DFT results

| Formula | Symmetry | Theory | Remark | Result |
|---|---|---|---|---|
| ZrPtPd2 | P4/mmm | LDA | - | cell volume (Z = 1) 61.36 Å³ |
| IrTaSi2 | Pmc21 | TPSS | - | cell volume 116.0 Å³; number of atoms in the cell 8 |
| Zn2CaGe2 | Fmmm | HSE06 | - | unit cell volume 392.5 Å³; number of formula units Z 4 |
| ZnCdGe2As4 | I-4 | r2SCAN | - | conventional cell volume 382.1 Å³; number of atoms in the cell 16; volume per atom 23.88 Å³ |
| Ru2FeNb3Ti6 | Cmmm | PET-OMat-S (machine-learned potential) | - | volume of the unit cell (24 atoms) 381.3 Å³ |
| HgNbO3 | P-31m | r2SCAN+D4 | - | unit cell volume 181.2 Å³; number of atoms in the cell 10; volume per atom 18.12 Å³ |
| C12H8AgN5O3 | C2 | r2SCAN+D3(BJ)-ATM | - | volume of the unit cell (58 atoms) 624.1 Å³ |
| TiZrBa2S6 | Fm-3m | LDA | - | unit cell volume (40 atoms) 899.3 Å³ |
| Ta4OsFe3 | P4/mmm | PBEsol | - | unit cell volume (8 atoms) 115.8 Å³ |
| Sc3Ru5Si | R-3m | r2SCAN | - | unit cell volume (hexagonal axes, Z = 6) 858.1 Å³ |
| Al5AgCu4 | P4/mmm | AM05 | - | volume of the unit cell (10 atoms) 136.6 Å³ |
| Pt3Cu7 | Cm | PBEsol | - | unit cell volume 251.8 Å³; number of formula units Z 2 |
| Al2Hf2C3 | C2/m | OFR2 | - | volume of the conventional unit cell (14 atoms) 175.5 Å³ |
| Tl2NaKI4 | P2/m | MACE-MPA-0 (machine-learned potential) | - | cell volume 344.3 Å³; number of formula units Z 1 |
| Li2CdGeO4 | I-42m | HSE06 | - | unit-cell volume (16 atoms) 184.8 Å³ |
| VNbLi2S4 | P-6m2 | LDA | - | unit cell volume 114.6 Å³; number of formula units Z 1 |
| ZnMgSi2O6 | Cm | MACE-MPA-0 (machine-learned potential) | - | unit cell volume 217.3 Å³; number of formula units Z 2 |
| HfTi3N4 | Cmmm | r2SCAN | - | cell volume V 161.3 Å³; number of formula units Z 2; volume per atom 10.08 Å³ |
| HfMnCl6 | P-31c | r2SCAN+U+rVV10 | - | unit cell volume (16 atoms) 406.7 Å³ |
| Zr7Sr2O16 | R-3 | r2SCAN | - | volume of the unit cell (hexagonal axes) 957.0 Å³; number of atoms in the cell 75 |
| Mo2Ba3O9 | R-3m | r2SCAN | - | volume of the conventional unit cell (hexagonal axes, 42 atoms) 593.5 Å³ |
| NbW4TiC6 | P-6m2 | AM05 | - | unit cell volume (12 atoms) 125.2 Å³; volume per atom 10.43 Å³ |
| Th3P4-type Nd3Te4 | - | r2SCAN+D3 | - | cell volume V (28 atoms) 855.4 Å³ |
| lanthanum orthoniobate (LaNbO4) | P-4m2 | PBEsol | - | cell volume 73.93 Å³; number of atoms in the cell 6 |
| TaHfTh2ON5 | Pc | r2SCAN | - | volume of the conventional unit cell 270.6 Å³; number of atoms in the cell 20 |
| tellurium (Te) | Pm-3m | PBEsol | - | unit-cell volume (1 atom) 31.30 Å³ |
| BeAl2SiN4 | Pc | r2SCAN+rVV10 | - | unit cell volume 149.0 Å³; number of formula units Z 2 |
| zinc telluride (ZnTe) | R-3m | rev-vdW-DF2 | - | unit cell volume (hexagonal axes) 337.0 Å³; number of formula units Z 6 |
| Zn4Pd | Immm | PBEsol | - | unit cell volume 138.8 Å³; number of formula units Z 2 |
| SnRaNa2Se4 | I-42m | mBEEF | - | unit cell volume (Z = 2) 500.8 Å³; volume per atom 31.30 Å³ |
| Sn3Ta2S7Se3 | Cm | r2SCAN+D3(BJ) | - | volume of the conventional unit cell 714.2 Å³; number of atoms in the cell 30 |
| Ni5Mn4 | I4/mmm | r2SCAN+rVV10 | not the ground state | unit cell volume (18 atoms) 216.5 Å³ |